Calculated properties

formula	method	remark	result
amorphous Ti29Te71 oxide	DFT (r2SCAN)	a learned potential made the glass	low-frequency dielectric constant 22.297
melt-quenched amorphous Y–Zr–La–Hf–O (9.5 at.% Y, 9.5 at.% Zr, 9.1 at.% La, 8.4 at.% Hf and 63.6 at.% O)	DFT (r2SCAN)	a learned potential made the glass	low-frequency dielectric constant 21.427
melt-quenched amorphous Zn–Ga–O (23.2 at.% Zn, 21.4 at.% Ga and 55.4 at.% O)	DFT (r2SCAN)	a learned potential made the glass	low-frequency dielectric constant 12.631
melt-quenched amorphous SnSbSe (atomic ratio Sn:Sb:Se = 8:27:65)	r2SCAN+rVV10	a learned potential made the glass	ε$_{s}$ 23.6
amorphous Si74Mg26 oxynitride with 16% N	DFT (r2SCAN)	a learned potential made the glass	low-frequency dielectric constant 6.137
melt-quenched amorphous Ta–Ti–Nb–O (16.9 at.% Ta, 10.8 at.% Ti, 2.4 at.% Nb and 69.9 at.% O)	DFT (r2SCAN)	a learned potential made the glass	low-frequency dielectric constant 22.570
amorphous Ge50Pb36Al14 oxide	DFT (r2SCAN)	a learned potential made the glass	low-frequency dielectric constant 11.777
amorphous Sn77Mg16Zn7 oxide	DFT (r2SCAN)	a learned potential made the glass	low-frequency dielectric constant 14.624
amorphous Al44Ge29Si21B6 oxide	DFT (r2SCAN)	a learned potential made the glass	low-frequency dielectric constant 6.325
melt-quenched amorphous GeAsTeSe (atomic ratio Ge:As:Te:Se = 23:27:36:14)	DFT (r2SCAN)	a learned potential made the glass	low-frequency dielectric constant 17.519
melt-quenched amorphous Sn–In–Zn–O (16.2 at.% Sn, 12.8 at.% In, 9.7 at.% Zn and 61.3 at.% O)	DFT (r2SCAN)	a learned potential made the glass	low-frequency dielectric constant 14.497
melt-quenched amorphous Ta–Al–O (19.1 at.% Ta, 13.3 at.% Al and 67.6 at.% O)	DFT (r2SCAN)	a learned potential made the glass	low-frequency dielectric constant 12.141
melt-quenched amorphous Ta–Si–La–Hf–O (16 at.% Ta, 9.1 at.% Si, 4.7 at.% La, 1.6 at.% Hf and 68.6 at.% O)	DFT (r2SCAN)	a learned potential made the glass	low-frequency dielectric constant 13.456
melt-quenched amorphous Hf–Ti–Al–Sc–O (17 at.% Hf, 9 at.% Ti, 6.3 at.% Al, 2.4 at.% Sc and 65.2 at.% O)	DFT (r2SCAN)	a learned potential made the glass	low-frequency dielectric constant 19.796
melt-quenched amorphous Hf–Si–O (24 at.% Hf, 9.3 at.% Si and 66.7 at.% O)	DFT (r2SCAN)	a learned potential made the glass	low-frequency dielectric constant 13.642
melt-quenched amorphous AsTeSe (atomic ratio As:Te:Se = 38:33:29)	DFT (r2SCAN)	a learned potential made the glass	low-frequency dielectric constant 16.9
melt-quenched amorphous Si–B–O–N (30.7 at.% Si, 5.8 at.% B, 50.1 at.% O and 13.3 at.% N)	DFT (r2SCAN)	a learned potential made the glass	low-frequency dielectric constant 4.218
melt-quenched amorphous Si–Y–O (23 at.% Si, 12.4 at.% Y and 64.6 at.% O)	DFT (r2SCAN)	a learned potential made the glass	low-frequency dielectric constant 8.597
melt-quenched amorphous Si–Al–B–O (27 at.% Si, 5.5 at.% Al, 2.1 at.% B and 65.4 at.% O)	DFT (r2SCAN)	a learned potential made the glass	low-frequency dielectric constant 4.23
amorphous Ta62Ge17Ti13Hf8 oxide	DFT (r2SCAN)	a learned potential made the glass	low-frequency dielectric constant 15.474
melt-quenched amorphous Al–Ta–Sr–O (21.1 at.% Al, 9.4 at.% Ta, 7.2 at.% Sr and 62.3 at.% O)	DFT (r2SCAN)	a learned potential made the glass	low-frequency dielectric constant 10.644
melt-quenched amorphous Al–Zn–Si–O (16.5 at.% Al, 15.2 at.% Zn, 9.5 at.% Si and 58.8 at.% O)	DFT (r2SCAN)	a learned potential made the glass	low-frequency dielectric constant 8.985
melt-quenched amorphous Sn–In–Zn–O (18.6 at.% Sn, 11 at.% In, 8.3 at.% Zn and 62 at.% O)	DFT (r2SCAN)	a learned potential made the glass	low-frequency dielectric constant 14.652
amorphous Al63Y20Zr17 oxide	DFT (r2SCAN)	a learned potential made the glass	low-frequency dielectric constant 13.134
melt-quenched amorphous Ti–W–Nb–O (20.1 at.% Ti, 6.7 at.% W, 3.7 at.% Nb and 69.5 at.% O)	DFT (r2SCAN)	a learned potential made the glass	low-frequency dielectric constant 23.6
melt-quenched amorphous Si–Zr–O–N (30.8 at.% Si, 8.2 at.% Zr, 26.8 at.% O and 34.1 at.% N)	DFT (r2SCAN)	a learned potential made the glass	low-frequency dielectric constant 9.810
melt-quenched amorphous Sn–Zn–Ga–O (15.1 at.% Sn, 14.3 at.% Zn, 10.4 at.% Ga and 60.2 at.% O)	DFT (r2SCAN)	a learned potential made the glass	low-frequency dielectric constant 13.7
amorphous Si91Al9 oxynitride with 73% N	DFT (r2SCAN)	a learned potential made the glass	low-frequency dielectric constant 7.57
melt-quenched amorphous Sn–Ge–In–O (15 at.% Sn, 10.1 at.% Ge, 9.8 at.% In and 65 at.% O)	DFT (r2SCAN)	a learned potential made the glass	low-frequency dielectric constant 13.8
melt-quenched amorphous Pb–Bi–Ga–O (21.7 at.% Pb, 12.4 at.% Bi, 10.2 at.% Ga and 55.7 at.% O)	DFT (r2SCAN)	a learned potential made the glass	low-frequency dielectric constant 20.559
melt-quenched amorphous La–Ta–Ge–O (14.3 at.% La, 10.5 at.% Ta, 9.2 at.% Ge and 66 at.% O)	DFT (r2SCAN)	a learned potential made the glass	low-frequency dielectric constant 17.153
melt-quenched amorphous Si–O–N (38.6 at.% Si, 30.1 at.% O and 31.3 at.% N)	DFT (r2SCAN)	a learned potential made the glass	low-frequency dielectric constant 6.29